At the DFT-r2SCAN level, orthorhombic MoCrP2 (Pmn2_1, no. 31) shows a highest magnetic moment on any atom of 2.36 Bohr magnetons, a saturation magnetisation μ_0M_s of 0.00 T, a magnitude of the spin polarization at the Fermi level of 0.00 % and a magnetic energy difference ΔE = E_other − EFM (lowest-energy other order) of -116 meV per magnetic atom.

According to r2SCAN+rVV10, triclinic C13H19ClINO (P-1, no. 2) has an EFG tensor eigenvalue Vzz for Cl of 35.3 ×10²¹ V/m², a η of the EFG at Cl of 0.10, a magnitude of the Cl quadrupole coupling constant of 69.7 MHz and a highest Cl NQR frequency of 34.9 MHz.

According to DFT-r2SCAN, CrB-type yttrium monosilicide has a volume of 22 Å^3/atom.

According to DFT-HSE06, trigonal CsCaYBr6 (P-31c, no. 163) has a computed minimum direct energy gap of 5.91 eV, a computed band gap including spin-orbit coupling of 5.76 eV and a computed lowest direct bandgap including spin-orbit interaction of 5.83 eV.

At the r2SCAN+rVV10 shifted to the HSE06 gap level, trigonal sodium bismuthide (P-3c1, no. 165) shows a computed E_onset − Eg of 0.18 eV, a direct absorption edge (α = 10 μm⁻¹) of 1.86 eV, an α at 589 nm (direct transitions only) of 27 per μm and an ideal PCE at 0.5 μm absorber thickness (direct transitions only) of 2.3 %.

According to DFT-r2SCAN, tetragonal Sr2InGe2 (P4/mbm, no. 127) has a bulk modulus B of 43 GPa.

At the DFT-PBEsol level, monoclinic lutetium titanate (C2/m, no. 12) (+1.5% [001] uniaxial strain) shows a lowest optical-branch frequency at the BZ center (negative for an imaginary mode) of 99.19 1/cm.

According to DFT-HSE06, cubic NaCu3MnS4 (P-43m, no. 215) has a computed bandgap of 0.0 eV.

At the DFT-r2SCAN level, LaAu4In5 (C2/m) shows a reflectivity at 450 nm of 61 %, a reflectivity at 550 nm of 63 %, a reflectivity at 633 nm of 66 % and a reflectivity at 650 nm of 66 %.

At the DFT-r2SCAN level, tetragonal Ba2Pd4GeAs3 (P-4m2, no. 115) shows a wavelength of the reflectance dip of 460 nm and a reflectivity at the dip of 22 %.

According to HSE06 with spin–orbit coupling, orthorhombic Zr6O11 (Pmm2, no. 25) has a thermopower S (undoped, T = 600 K) of 50 μV K⁻¹ and a thermopower S (undoped, T = 900 K) of 24 μV K⁻¹.

At the r2SCAN with HSE06 band edges level, a silicon-on-beryllium antisite defect in monoclinic BeSiAsP (Cc, no. 9) (defect formation energy minimized over growth conditions) (remark: further charges may be stable) shows a defect formation energy at mid-gap of 1.10 eV.

According to r2SCAN+rVV10 shifted to the HSE06 gap, monoclinic Ca2MgSb2 (P2_1/c, no. 14) has a computed E_onset − Eg of 0.64 eV, a direct absorption edge (α = 10 μm⁻¹) of 2.35 eV, an α at 589 nm (direct transitions only) of 2.9 per μm and an ideal PCE at 0.5 μm absorber thickness (direct transitions only) of 16.4 %.

At the DFT-r2SCAN level, orthorhombic Ba3Pd2Sn7 (Cmmm, no. 65) shows a Drude plasma frequency of 3.99 eV, a r.m.s. Fermi speed of 5.70 ×10⁵ m/s, a λ × ρ0 of 18.5 ×10⁻¹⁶ Ω m², a minimum unscreened plasma frequency of 2.51 eV, a ħω_p (max) of 4.57 eV and a ρ0λ along the best axis of 14.3 ×10⁻¹⁶ Ω m².

According to DFT-r2SCAN, monoclinic Gd4Ga2O9 (P2_1/c, no. 14) (temperature: 600 K) has an ω at 50% κph accumulation (100 nm grains) of 41 1/cm and an ω at 90% κph accumulation (100 nm grains) of 121 1/cm.

At the DFT-r2SCAN level, hexagonal Gd3Mg3CuAl2 (P-62m, no. 189) shows an EFG tensor eigenvalue Vzz for Al of -1.86 ×10²¹ V/m², a η of the EFG at Al of 0.12, a magnitude of the Al quadrupole coupling constant of 6.60 MHz and a highest Al NQR frequency of 1.97 MHz.